Calculated properties

Formula  Symmetry  Functional  Plasmonic figure of merit −ε′/ε″ at 633 nm  Solar absorptance αs (opaque) [%]  Visible transmittance T_vis at a film thickness of 10 nm [%]  Spectral width of the hyperbolic regime [eV]  Mean imaginary part of the interband dielectric function from 800 to 2500 nm
SnGe₂Te₃  No. 71  r2SCAN+rVV10  0.82  25  9  0.00  73